Calculated properties

[DFT (LDA)] IrCo3 (Pm-3m): total magnetic moment = 3.73 μB per formula unit
[DFT (r2SCAN)] ZnMo4Ti2GeC4 (P-6m2): total spin moment = 0.00 μB per formula unit
[r2SCAN+rVV10] ThSeS (P4/nmm): total magnetic moment = 0.00 μB per formula unit
[DFT (r2SCAN)] W3Ti (Cmcm): magnetic moment = 0.00 μB/formula unit